DFT results

Task: estimate the r2SCAN+U result for magnesium nickel fluoride (MgNiF4) (I4_1md).
Answer: rms displacement at 298 K (Mg, c) 0.072 Å, rms displacement at 298 K (Mg, perpendicular to c) 0.080 Å, rms displacement at 298 K (Ni, c) 0.067 Å, rms displacement at 298 K (Ni, perpendicular to c) 0.073 Å, rms displacement at 298 K (F, c) 0.083 Å and rms displacement at 298 K (F, perpendicular to c) 0.098 Å

Task: estimate the r²SCAN result for Na6Pb3P4S16 (R3m).
Answer: rms displacement at 298 K (S, c) 0.137 Å and rms displacement at 298 K (S, perpendicular to c) 0.135 Å